[r²SCAN+rVV10 (on a learned potential's structures, which DFT didn't relax again where its forces were small, with any size correction from that potential's own relaxations)] α-Bi₂O₅Se (Aem2): migration barrier for O by vacancies along the easiest path = 0.46 eV